Within r²SCAN, Sr₃Ga₃SbSi₂O₁₄ in P321, #150 is found to have an orientation-averaged linear expansion coefficient α(300 K) of 6.2 ppm/K, a mean αL (300–1000 K) of 7.5 ppm/K, a fully quasi-harmonic thermal expansion coefficient at 300 K of 6.4 ppm/K, a thermodynamic Gruneisen parameter (300 K) of 0.89, a rate of pressure rise with temperature at constant volume at 300 K of 2.0 MPa/K and a zero-point lattice expansion ΔV/V of 0.65 % of volume.
CaGa2Sb2O7 in R32 was studied in r²SCAN, where its DOS effective mass md* of the conduction band equals 3.6 mₑ, its effective density of states for electrons at T = 300 K equals 1.7e+20 cm⁻³, its CB1–CB2 separation equals 1.19 eV, its hole mass equals 2.6 mₑ, its hole DOS mass mdh equals 3.7 mₑ and its 300 K effective density of valence-band states NV equals 1.8e+20 cm⁻³.